With the study of adsorption in the RPA (on RPBE's orbitals and r2SCAN's structures), we obtain for the (01-12) delafossite AgFeO2 surface in #166 (sites: 1) a ΔE_ads of CO at the RPA level of -0.01 eV.